DFT results

Compound & Symmetry & Functional & Result \\
\hline
orthorhombic AgCuIn2Sn2S8 & No. 44 & r2SCAN + spin-orbit coupling & valence spin splitting 9 meV; conduction spin splitting 0.00 meV \\
Tl5GaI6 & C2/m & r2SCAN+rVV10 & mean Bader charge (Tl) 0.58 e; mean Bader charge (Ga) 0.57 e; mean Bader charge (I) -0.58 e \\
tetragonal ScHf3Ir12 & No. 123 & r2SCAN meta-GGA & reflectance (450 nm) 41 %; reflectance (550 nm) 52 %; reflectance (633 nm) 57 %; reflectance (650 nm) 56 % \\
triclinic AgGaSi3H2Br2Cl & No. 2 & r2SCAN meta-GGA & density 3.45 g/cm³; energy above competing phases 62 meV/atom; cohesive energy 3.21 eV/atom \\